orthorhombic MgCd2S3 (space group No. 44)
functional: r2SCAN meta-GGA
elastic constant (C44): 27.5 GPa
elastic constant (C55): 27.5 GPa
elastic constant (C66): 10.1 GPa

cubic Co2HfGa (space group No. 225)
functional: r2SCAN meta-GGA
reflectance (450 nm): 48 %
reflectance (550 nm): 44 %
reflectance (633 nm): 46 %
reflectance (650 nm): 47 %

hexagonal Mg2Mn3O8 (space group No. 186)
functional: r2SCAN+U
density: 4.28 g/cm³
energy above competing phases: 21 meV/atom

trigonal NaTlPuBr6 (space group No. 163)
functional: r2SCAN+U
energy above hull: 21 meV/atom
density: 4.71 g/cm³

tetragonal MgTiZn2 (space group No. 123)
functional: r2SCAN meta-GGA
electrons per atom (filled shells, Ti 3d): 3.3
band centre from the Fermi level (filled shells, Ti 3d): -1.59 eV
electrons per atom (filled shells, Zn 3d): 10
band centre from the Fermi level (filled shells, Zn 3d): -7.55 eV

hexagonal Sr2Mg6Ga3 (space group No. 189)
functional: r2SCAN meta-GGA
formation energy: -0.22 eV per atom

triclinic Li2NpMo2O10 (space group No. 2)
functional: r2SCAN meta-GGA
formation energy: -2.45 eV per atom

Pr2Fe12P7 (space group P3)
functional: r2SCAN meta-GGA
nearest neighbours (Fe–P): 2.22 Å
nearest neighbours (Pr–P): 2.90 Å

orthorhombic Na2CuNpO4 (space group No. 65), temperature: 300
functional: Boltzmann equation in PET-OMat, on a structure that the potential relaxed and DFT didn't
share of the lattice thermal conductivity that is tunnelling between modes at 300 K by the Boltzmann equation in a learned potential: 9.00 %
share of the heat-carrying phonons' scattering that is by four-phonon collisions at 300 K by the Boltzmann equation in a learned potential: 17.0 %
free path beyond which half of the heat is carried at 300 K by the Boltzmann equation in a learned potential: 7.8 nm
lattice thermal conductivity along a at 300 K by the Boltzmann equation in a learned potential: 0.85 W/(m K)
lattice thermal conductivity along b at 300 K by the Boltzmann equation in a learned potential: 2.69 W/(m K)
lattice thermal conductivity along c at 300 K by the Boltzmann equation in a learned potential: 3.05 W/(m K)

tetragonal HgBeSe2 (space group No. 122)
functional: r2SCAN meta-GGA
rms displacement along one axis at 0 K (Hg): 0.043 Å
rms displacement along one axis at 0 K (Be): 0.070 Å
rms displacement along one axis at 0 K (Se): 0.042 Å

trigonal Bi2Ga2Te5 (space group No. 164)
functional: r2SCAN meta-GGA
width of the hyperbolic range of photon energy: 0.00 eV
chroma C*: 8
lightness L*: 82
redness a*: 1
yellowness b*: -8
least plasma energy over polarisations: 2.88 eV

Ga3AsBi2 (space group P4/mmm)
functional: HSE06 hybrid DFT
bulk modulus: 50 GPa

tetragonal Mn2CoGa3 (space group No. 123)
functional: r2SCAN meta-GGA
bulk modulus: 111 GPa

tetragonal Pd5Ag2Au5 (space group No. 115), compare: elements
functional: DFT-LDA
volume in LDA: 15.38 Å³ per atom
formation energy in LDA: -0.103 eV per atom

tetragonal BeZnGe2As4 (space group No. 82), V_As^{0}, As-rich
functional: r2SCAN meta-GGA
unrelaxed formation energy: 3.07 eV

rhombohedral CaBi2ZrO6 (space group No. 148)
functional: vdW-DF-cx+U+SOC
hole mass (harmonic mean over directions): 1.423 m_e

Ba2P (space group R-3m), (0001) surface
functional: RPBE
adsorption energy of N by RPBE: -0.26 eV

orthorhombic Zn2SnSiN4 (space group No. 31), V_Zn, in equilibrium with the phases into which the crystal would decompose
functional: r2SCAN with HSE06 band edges
formation energy with Fermi level in mid gap: 4.94 eV

Nb4C3S (space group P63/mmc)
functional: r2SCAN meta-GGA
density: 7.35 g/cm³
cohesive energy: 7.22 eV/atom
states at Fermi level: 0.339 per eV per atom

rhombohedral K3CeAc3O8 (space group No. 166)
functional: r2SCAN meta-GGA
field gradient Vzz (K): -1.88 ×10²¹ V/m²
field gradient's asymmetry (K): 0.37
quadrupole coupling size (K): 2.74 MHz
highest NQR line (K): 1.40 MHz
field gradient Vzz (Ce): 23.3 ×10²¹ V/m²
field gradient's asymmetry (Ce): 0.00

tetragonal BaGaAlSe4 (space group No. 125)
functional: r2SCAN meta-GGA
density: 4.451 g/cm³
mean distance to the nearest neighbour: 2.550 Å
lattice constant a: 8.115 Å
lattice constant c: 6.231 Å
mean distance from Se to its 2 nearest neighbours: 2.413 Å

Cu2HgSnS4 (space group I-42m), Al on Sn's site, in the growth that favours it most
functional: r2SCAN with HSE06 band edges
formation energy with Fermi level at valence band top (charge 0): 0.79 eV
formation energy with Fermi level at valence band top (charge -1): 0.82 eV

SiGeCl4 (space group Pmn21), +1% biaxial strain in the (100) plane
functional: HSE06+D3
longest distance from Ge to its first shell of neighbours: 2.408 Å
strain normal to the (100) plane: -0.128 %

orthorhombic GdFeSb3 (space group No. 57)
functional: r2SCAN meta-GGA
largest spin moment within a sphere: 7.13 μB
best other order less best altermagnet: -14 meV per magnetic atom